- Be1 Ni1 Si1 (Pnma, No. 62): r2SCAN meta-GGA unit cell volume (12 atoms) 121.3 Å³
- 1T-LiTiS2 (P-3m1): DFT (PBE) volume of the unit cell 63.64 Å³, number of formula units Z 1, volume per atom 15.91 Å³
- Ge4 Ni2 Pt1 Ru1 (Pm, No. 6): MACE-MPA-0 (machine-learned potential) unit cell volume 120.3 Å³, number of formula units Z 1, volume per atom 15.04 Å³
- Lu4N2TeSSe (Cm): r2SCAN+D3(BJ) unit cell volume 385.6 Å³, number of atoms in the cell 18
- Au1 Cl1 Rb2 (R-3m, No. 166): HSE06 hybrid DFT unit cell volume (hexagonal axes, 12 atoms) 490.9 Å³
- Ti3Cr2N5 (Immm): PET-OMat-S (machine-learned potential) unit cell volume (20 atoms) 185.7 Å³
- CsK2InF4 (Cm): r2SCAN meta-GGA unit cell volume 364.5 Å³, number of atoms in the cell 16
- MgBe3Te4 (Pmc21): r2SCAN+rVV10 unit cell volume (Z = 2) 398.4 Å³, volume per atom 24.90 Å³
- CaIrAl2 (Cmcm): r2SCAN meta-GGA unit cell volume 322.2 Å³, number of atoms in the cell 16, volume per atom 20.14 Å³
- Mo2GaC MAX phase (P6_3/mmc, No. 194): DFT (PBEsol) volume of the unit cell (Z = 2) 104.3 Å³
- La6Sb2AsBr6 (P-31m): r2SCAN+D3(BJ) unit cell volume (Z = 1) 509.6 Å³
- Ag1 Pt2 Y1 (I4/mmm, No. 139): DFT (PBEsol) unit-cell volume (Z = 2) 140.8 Å³
- MgKCl3 (R-3): HSE06 hybrid DFT unit cell volume (hexagonal axes, Z = 6) 814.3 Å³, volume per atom 27.14 Å³
- Fe1 Mg1 O2 (I4_1/amd, No. 141): AM05 conventional cell volume (16 atoms) 151.3 Å³, volume per atom 9.454 Å³
- AgCuSn2 (P4/mmm): HSEsol unit-cell volume 78.13 Å³, number of atoms in the cell 4
- YCrO4 (I41/amd): r2SCAN meta-GGA unit cell volume (24 atoms) 316.1 Å³
- C1 Cl2 Li6 (Immm, No. 71): r2SCAN meta-GGA unit-cell volume (18 atoms) 268.2 Å³
- F20 Mo3 Zn1 (P-1, No. 2): r2SCAN+U+rVV10 cell volume V (Z = 1) 318.0 Å³
- C1 N2 Nb2 Ti1 (I4mm, No. 107): PET-OMat-S (machine-learned potential) unit cell volume 129.5 Å³, number of atoms in the cell 12
- Cd1 Co1 O2 (R3m, No. 160): DFT (PBE) (remark: not the ground state) unit cell volume (hexagonal axes) 170.9 Å³, number of formula units Z 3, volume per atom 14.24 Å³
- CdCl2-type CoCl2: r2SCAN+U+rVV10 unit cell volume (hexagonal axes, 9 atoms) 187.9 Å³
- As2 Cr1 Cu1 Sr1 (I-4m2, No. 119): r2SCAN meta-GGA unit cell volume (10 atoms) 205.2 Å³, volume per atom 20.52 Å³
- Co2 Cu1 Nb1 Ti1 (Ama2, No. 40): r2SCAN meta-GGA volume of the unit cell (40 atoms) 537.0 Å³
- CaMn2Se4 (Fd-3m): DFT (PBE) unit cell volume 1417 Å³, number of atoms in the cell 56